Computed values

Within r2SCAN, ZrCoP in Pnma is found to have a Fermi-level density of states of 0.14 per eV per atom.
Within r2SCAN, rhombohedral In₃S₈TiZr₃ in R-3m, #166 is found to have a Fermi-level density of states of 0.47 per eV per atom.
tetragonal AsCu₂PdSe₄ in I-4, #82 was studied in r2SCAN, where its Fermi-level density of states equals 0.59 per eV per atom.
Within r2SCAN, orthorhombic CoHf₆Pt₂ in Amm2, #38 is found to have a Fermi-level density of states of 0.86 per eV per atom.
monoclinic Bi₅Rh₂ in C2/c, #15 was studied in r²SCAN+rVV10, where its Fermi-level density of states equals 0.51 per eV per atom.
Within r2SCAN, monoclinic Ag₃Pd₄Zn₂ in C2/m, #12 is found to have a Fermi-level density of states of 0.30 per eV per atom.
Within r2SCAN, Y2NiPt3Al2 in P3m1 is found to have a Fermi-level density of states of 0.52 per eV per atom.
Pt6Cu5 in P-1 was studied in r2SCAN, where its Fermi-level density of states equals 0.73 per eV per atom.
rhombohedral AsPo₃Tl₃ in R3m, #160 was studied in r²SCAN+rVV10, where its Fermi-level density of states equals 0.039 per eV per atom.
monoclinic Al₉Ni₃Y₂ in C2/c, #15 was studied in r2SCAN, where its Fermi-level density of states equals 0.43 per eV per atom.
Within r2SCAN, orthorhombic CuNi₁₄Rh in Amm2, #38 is found to have a Fermi-level density of states of 1.20 per eV per atom.
Ba3Au8Sn3 in C2/m was studied in r2SCAN, where its Fermi-level density of states equals 0.41 per eV per atom.
Within r2SCAN, cubic CoRhSiTi in F-43m, #216 is found to have a Fermi-level density of states of 0.11 per eV per atom.
hexagonal In₃IrPt₂Y₃ in P-62m, #189 was studied in r2SCAN, where its Fermi-level density of states equals 0.74 per eV per atom.
Ti6PtZn in Pm-3 was studied in r2SCAN, where its Fermi-level density of states equals 1.04 per eV per atom.
trigonal Ga₂LaYZn₂ in P-3m1, #164 was studied in r2SCAN, where its Fermi-level density of states equals 0.45 per eV per atom.
tetragonal O₄Pd₂Sc in I4₁/a, #88 was studied in r2SCAN, where its Fermi-level density of states equals 0.15 per eV per atom.
YPo in Fm-3m was studied in r²SCAN+rVV10, where its Fermi-level density of states equals 0.67 per eV per atom.
CoNiSn6 in C2/m was studied in r2SCAN, where its Fermi-level density of states equals 0.33 per eV per atom.
trigonal Ca₂CuZn₆ in P-3m1, #164 was studied in r2SCAN, where its Fermi-level density of states equals 0.46 per eV per atom.
Within r2SCAN, tetragonal In₃La₅O in I4/mcm, #140 is found to have a Fermi-level density of states of 0.50 per eV per atom.
Within r2SCAN, monoclinic C₃Mn₄Y₂Zn₃ in C2/c, #15 is found to have a Fermi-level density of states of 0.37 per eV per atom.
Within r2SCAN, CaMgCu4 in F-43m is found to have a Fermi-level density of states of 0.55 per eV per atom.
Within r2SCAN, tetragonal Fe₄Hf₃Nb in P4/mmm, #123 is found to have a Fermi-level density of states of 0.49 per eV per atom.